Computed values

AgCl [I41/amd] was studied in GGA-PBEsol, where its unit cell volume equals 374.2 Å³ and its number of formula units Z equals 8.